Computed values

Within WC, Ge2STe (Cm, monoclinic) is found to have a volume of the unit cell of 181.9 Å³ and a number of formula units Z of 2.